Computed values

formula; symmetry; theory; result
Cs2RbAlCl6; Fm-3m; r²SCAN+D3(BJ); volume of the unit cell (Z = 4) 1247 Å³
Au8TaZr; Cmmm; r²SCAN+D3(BJ)-ATM; volume of the unit cell (Z = 2) 356.0 Å³
ordered ZnS0.5Se0.5; P3m1; PBEsol+D3; "volume of the unit cell (8 atoms) 166.1 Å³; volume per atom 20.76 Å³"
Ir3LaGe2; P6/mmm; r2SCAN; "volume of the unit cell 106.2 Å³; number of atoms in the cell 6; volume per atom 17.70 Å³"
NiZrSi2; P4/mmm; PET-OMat-S (machine-learned potential); volume of the unit cell (Z = 1) 58.24 Å³
AlGaP2; P-4m2; HSE06; "volume of the unit cell 81.80 Å³; number of formula units Z 1"
CdGeTi2O6; R3; PBE; "volume of the unit cell (hexagonal axes) 376.4 Å³; number of formula units Z 3"
Ta2VCrCo2; C2/m; r2SCAN; "volume of the unit cell 159.1 Å³; number of formula units Z 2"
K2SrCdSb2; Pmc21; r2SCAN; "volume of the unit cell (12 atoms) 406.3 Å³; volume per atom 33.86 Å³"
IrNi3La2Ge4; P4mm; r2SCAN; volume of the unit cell (Z = 1) 176.1 Å³
double perovskite MoZnBa2O6; -; HSE06; "volume of the unit cell 531.2 Å³; number of atoms in the cell 40"
ordered PbSi1.5Ge2.5; Imm2; r2SCAN; volume of the unit cell (20 atoms) 498.5 Å³